Calculated properties

- YPtAs in P63/mmc: DFT (r2SCAN) Δa/a (%) per 1% ΔV/V 0.20, percentage change in lattice constant c for a volume change of 1% 0.61
- FeTh2Se5 in C2/c: DFT (r2SCAN) mean Bader charge on iron atoms 0.99 e, mean Bader charge on thorium atoms 2.26 e, mean Bader charge on selenium atoms -1.10 e